r2SCAN+U+rVV10 predicts that the (1 1 2) Rb3Mn2Cl7 surface [I4/mmm] (terminated by Rb over Cl and 2 Cl) has a local magnetic moment of the topmost Mn atoms of 4.29 μB.

r2SCAN+U+rVV10 gives the (1 0 -1) monoclinic MnSO3·3H2O surface (terminated by H (out of OH) over OH, OH, S, O (out of OH), H, O, Mn, OH2, O, O, OH2, Mn, O, H, OH, S, OH, OH, OH, OH, S, OH and H) a local magnetic moment of the topmost Mn atoms of 4.14 μB.